Zr6CuSn2 (I4/mcm) | r2SCAN | W_ad on α-Al2O3(0001) (r2SCAN): 2.10 J/m2 | r2SCAN ratio of work of adhesion on sapphire(0001) to work of cohesion: 0.60